First-principles data

Crystal  Space group  Method  Result
monoclinic AgMgSn2Te4  P2/m  r2SCAN+rVV10  Fermi-level density of states g(EF) in the presence of SOC 0.20 per eV per atom
Nb2Ru5B2Sb  P4/mbm  r²SCAN  Fermi-level density of states g(EF) in the presence of SOC 0.20 per eV per atom
orthorhombic Ti2TaB  Cmcm  r²SCAN  Fermi-level density of states g(EF) in the presence of SOC 0.85 per eV per atom; E_coh (SOC) 6.12 eV/atom
Ni6Ge2Sb  P-62m  r²SCAN  Fermi-level density of states g(EF) in the presence of SOC 0.32 per eV per atom